Calculated properties

formula	symmetry	method	result
Pb3Lu2O6	No. 167	r2SCAN	magnetic moment 0.00 μB/atom
MnCr3Se8	No. 166	r2SCAN+rVV10	nearest neighbours (Mn–Se) 2.47 Å; nearest neighbours (Cr–Se) 2.49 Å